r²SCAN predicts that tetragonal Mg2Ga8Al in #123 has a unit cell volume (Z = 1) of 199.9 Å³.